First-principles data

Within r²SCAN, Bi2La2O7 [No. 4] is found to have a compression modulus of 106 GPa.
Within r2SCAN with HSE06 band edges, a Bi-site vacancy (V_Bi) in BiAgS2 [No. 166] (growth conditions most conducive to defect formation) is found to have a midgap formation energy of 0.23 eV.
RaRbF6 [No. 200] (uniaxially strained by +1% along [001]) was studied in GGA-PBEsol, where its frequency of the lowest Γ-point optical mode (negative values denote imaginary frequencies) equals 66.20 cm^-1.
V2C on GaAs(001) was studied in r2SCAN with HSE06 band edges (remark: this method failed its lab check), where its electron Schottky barrier equals 0.50 eV and its hole Schottky barrier equals 0.72 eV.